DFT results

Compound & Space group & Functional & Result \\
\hline
cubic platinum diphosphide (110) covered by cubic boron phosphide (110) & - & r²SCAN+rVV10 & interface separation energy 2.39 J/m^2; shortest nearest-neighbor distance across the interface 1.97 Å; interface dipole barrier 0.45 eV \\
La6Ag5 & Immm & DFT (r2SCAN) & mean Bader basin volume V_Bader of La 27.3 Å3; mean Bader basin volume V_Bader of Ag 31.9 Å3 \\